DFT results

| Formula | Space group | Theory | Formation energy by the RPA [eV per atom] | Cohesive energy by the RPA [eV per atom] |
|---|---|---|---|---|
| tetragonal Mg2Ni9Ga8 | I4/m | the RPA on formation and cohesion (on r2SCAN's orbitals) | -0.36 | 3.67 |